According to HSE06, as a correction to r²SCAN+rVV10, orthorhombic CuIn3Sb2Te2(010) (No. 42) has a surface ionisation energy by HSE06 of 4.82 eV and a surface electron affinity by HSE06 at the most stable face of 4.18 eV.
At the HSE06, as a correction to r²SCAN+rVV10 level, tetragonal SiSe2(001) (No. 137) shows a surface ionisation energy by HSE06 of 5.37 eV and a surface electron affinity by HSE06 of 3.56 eV.
At the HSE06, as a correction to r²SCAN+rVV10 level, triclinic Cu2ZnSiTeSe3(023) (No. 1) shows a surface ionisation energy by HSE06 of 5.79 eV and a surface electron affinity by HSE06 of 3.82 eV.
At the HSE06, as a correction to r²SCAN+rVV10 level, rhombohedral Zn2InSbO6(11-20) (No. 146) (against: water) shows a surface ionisation energy by HSE06 of 8.43 eV and a surface electron affinity by HSE06 of 5.28 eV.